{"formula": "WZn6", "sg": "Fm-3m", "case": "Ag substituting for Zn, 1 in 24", "xc": "GGA-PBEsol", "density of states within about 0.4 eV of the Fermi level [states/eV per atom]": 0.617}
{"formula": "Tl2Zr(BO3)2", "sg": "R-3m, no. 166", "xc": "r²SCAN+rVV10", "magnetic moment [μB per atom]": 0.00}
{"formula": "AgCuRuO4", "sg": "Imma", "xc": "r²SCAN+U", "magnetisation [T]": 0.27}
{"formula": "Ba2Mn2As2O", "sg": "C2/m, no. 12", "case": "at 600 kelvin", "xc": "r²SCAN", "lattice thermal conductivity (a) [W/(m K)]": 1.9, "lattice thermal conductivity (b) [W/(m K)]": 1.7, "lattice thermal conductivity (c) [W/(m K)]": 1.4}
{"formula": "W2Mo8Cr", "sg": "C2/m", "xc": "r²SCAN", "elastic constant (C11) [GPa]": 464, "elastic constant (C12) [GPa]": 147, "elastic constant (C13) [GPa]": 158, "elastic constant (C22) [GPa]": 469, "elastic constant (C23) [GPa]": 149, "elastic constant (C33) [GPa]": 469}
{"formula": "InB2N2P", "sg": "P3m1, no. 156", "xc": "BEEF-vdW", "density of states within about 0.4 eV of the Fermi level [states/eV per atom]": 0.050}
{"formula": "Ti3NiO", "sg": "Cmcm", "xc": "r²SCAN", "reflectance (450 nm) [%]": 48, "reflectance (550 nm) [%]": 52, "reflectance (633 nm) [%]": 58, "reflectance (650 nm) [%]": 58}
{"formula": "Fe3(BO3)F3", "sg": "P6_3/m, no. 176", "case": "at 600 kelvin", "xc": "r²SCAN+U", "frequency below which heat is carried in 100 nm grains (50%) [cm-1]": 67, "frequency below which heat is carried in 100 nm grains (90%) [cm-1]": 241}
{"formula": "cubic GeTe", "sg": "Fm-3m", "xc": "r²SCAN + SOC", "remark": "The undoped crystal's own electrons and holes change the coefficient by 10 μV/K or more up to 10¹⁸ per cm³ at 300 K, up to 10¹⁹ at 600 K and up to 10²⁰ at 900 K, and the second set's often at heavier doping and lower temperature too. Those values hang on the gap, and on giving electrons and holes the same relaxation time. r2SCAN can close a real gap. HSE06 gives these bands a gap of 0.29 eV", "undoped Seebeck coefficient (300 K) [μV/K]": 78, "undoped Seebeck coefficient (600 K) [μV/K]": 68, "undoped Seebeck coefficient (900 K) [μV/K]": 40}
{"formula": "NaH4I", "sg": "Immm", "xc": "r²SCAN+rVV10", "nearest neighbours (H–H) [Å]": 0.75, "nearest neighbours (Na–H) [Å]": 2.56, "nearest neighbours (Na–I) [Å]": 3.10}
{"formula": "La-Rh-Cu compound LaRh2Cu4", "sg": "I4/mmm, no. 139", "xc": "r²SCAN", "field gradient Vzz (La) [×10²¹ V/m²]": -0.29, "field gradient's asymmetry (La)": 0.00, "quadrupole coupling size (La) [MHz]": 1.46, "highest NQR line (La) [MHz]": 0.314, "field gradient Vzz (Rh) [×10²¹ V/m²]": 3.32, "field gradient's asymmetry (Rh)": 0.00}
{"formula": "Zr2Co5AlB2", "sg": "P4/mbm", "xc": "r²SCAN", "plasma frequency [eV]": 2.90, "rms Fermi velocity [×10⁵ m/s]": 3.37, "resistivity times mean free path [×10⁻¹⁶ Ω m²]": 21.6, "lowest plasma frequency [eV]": 1.97, "highest plasma frequency [eV]": 4.18, "resistivity times mean free path along best axis [×10⁻¹⁶ Ω m²]": 11.4}
{"formula": "cesium cerium promethium sulfide (Cs2CePmS4)", "sg": "P2/m, no. 10", "xc": "r²SCAN+rVV10", "site moments without the 4f moments of Pm (Ce) [μB]": 0.99}
{"formula": "Ag2HgSnSe3S", "sg": "Cm, no. 8", "xc": "HSE", "calculated least direct gap [eV]": 0.61, "calculated band gap with spin-orbit coupling [eV]": 0.54, "calculated least direct gap with spin-orbit coupling [eV]": 0.54}
{"formula": "RhPdCuSn", "sg": "F-43m", "xc": "r²SCAN", "states at the Fermi level [per eV per atom]": 0.58}
{"formula": "cesium iron iodide (CsFeI3)", "sg": "C2/c, no. 15", "xc": "r²SCAN+U+rVV10", "rms displacement along one axis at 0 K (Cs) [Å]": 0.057, "rms displacement along one axis at 0 K (Fe) [Å]": 0.055, "rms displacement along one axis at 0 K (I) [Å]": 0.048}